1. PtNi₅CoFe in Immm: DFT-r2SCAN unit cell volume (Z = 2) 184.4 Å³
2. ZnRu₃V₂ in P4/mmm: DFT-PBEsol unit cell volume (Z = 1) 78.94 Å³
3. K2CdGeO4 in I-4: BEEF-vdW unit cell volume 284.8 Å³, number of formula units Z 2
4. Cd₈S₄Se₃Te in Pm: PET-OMAD-S (machine-learned potential) unit cell volume 433.0 Å³, number of atoms in the cell 16
5. B1 CaSe: DFT-PBEsol unit cell volume 205.6 Å³, number of atoms in the cell 8
6. langbeinite-type Mo₃Ni₂Cs₂O₁₂: r2SCAN+U unit cell volume (76 atoms) 1252 Å³, volume per atom 16.47 Å³
7. LaNiMnGe2 in F222: DFT-HSE06 (remark: doubtful) unit cell volume (20 atoms) 372.6 Å³
8. Ga₅Sb₃Se₃ in Pmm2: DFT-r2SCAN unit cell volume 309.3 Å³, number of formula units Z 1
9. BiYCaTe₂ in P4/nmm: r2SCAN+rVV10 unit cell volume (Z = 2) 304.3 Å³, volume per atom 30.43 Å³
10. CuGeO₃ in P2₁/c: r2SCAN+U unit cell volume (20 atoms) 204.6 Å³, volume per atom 10.23 Å³
11. Pt₄Rh in I4/m: DFT-r2SCAN unit cell volume 150.2 Å³, number of atoms in the cell 10
12. Nb4FeOs3Sb4 in P-43m: DFT-r2SCAN unit cell volume (12 atoms) 231.2 Å³, volume per atom 19.27 Å³
13. Ag₂Ba₂S₂Se in C2/m: OFR2 unit cell volume 384.3 Å³, number of atoms in the cell 14
14. Sc₄GeTe₃ in Pm3̄m: PET-MAD-S 1.6 (machine-learned potential) unit cell volume (8 atoms) 195.5 Å³
15. Lu₂KCsP₂O in I4mm: DFT-r2SCAN unit cell volume 367.7 Å³, number of atoms in the cell 14
16. SnGe2SiO8 in C2: DFT-PBE unit cell volume 385.4 Å³, number of atoms in the cell 24
17. CrHf₂N in P6₃/mmc: DFT-r2SCAN (remark: not the ground state) unit cell volume (8 atoms) 123.4 Å³, volume per atom 15.43 Å³
18. SnGaPd₂Sr in P4/nmm: DFT-r2SCAN unit cell volume (Z = 2) 217.3 Å³, volume per atom 21.73 Å³
19. Ir₂Nb₃Ta₃ in R32: DFT-PBEsol unit cell volume (hexagonal axes, 24 atoms) 401.2 Å³, volume per atom 16.71 Å³
20. lautite (CuAsS): MACE-MPA-0 (machine-learned potential) unit cell volume 241.0 Å³, number of atoms in the cell 12, volume per atom 20.08 Å³
21. CaSr₂BaTe₄ in P2/m: MACE-MPA-0 (machine-learned potential) unit cell volume 306.4 Å³, number of atoms in the cell 8, volume per atom 38.30 Å³
22. VNb₃Sc₄Si₄ in I4̄2m: DFT-r2SCAN unit cell volume 434.0 Å³, number of atoms in the cell 24
23. AgInTe2 in I-42d: DFT-r2SCAN unit cell volume 545.6 Å³, number of formula units Z 4
24. NaCsPH in P3m1: r2SCAN+rVV10 unit cell volume (Z = 1) 107.1 Å³